{"compound": "C16H14N4O4", "space_group": "P2_1/c", "method": "r2SCAN+rVV10", "per-atom electron population of the occupied N(2p) states": 3.6, "occupied N 2p band centre relative to the VBM [eV]": -3.02}
{"compound": "Pd14PtBi", "space_group": "Amm2", "method": "r²SCAN", "per-atom electron population of the occupied Bi(6p) states": 2.9, "centroid of the occupied Bi 6p PDOS (EF = 0) [eV]": -4.92}
{"compound": "C34H32Cl4CuN6O2", "space_group": "P-1", "method": "r2SCAN+rVV10", "per-atom electron population of the occupied C(2p) states": 2.8, "occupied C 2p band centre relative to the VBM [eV]": -5.06, "per-atom electron population of the occupied O(2p) states": 4.4, "occupied O 2p band centre relative to the VBM [eV]": -3.99, "per-atom electron population of the occupied Cl(3p) states": 5.4, "occupied Cl 3p band centre relative to the VBM [eV]": -2.45}
{"compound": "Ti3PS3", "space_group": "I4132", "method": "r²SCAN", "per-atom electron population of the occupied Ti(3d) states": 2.8, "centroid of the occupied Ti 3d PDOS (EF = 0) [eV]": -3.25, "per-atom electron population of the occupied P(3p) states": 3.8, "centroid of the occupied P 3p PDOS (EF = 0) [eV]": -4.49, "per-atom electron population of the occupied S(3p) states": 4.6, "centroid of the occupied S 3p PDOS (EF = 0) [eV]": -4.05}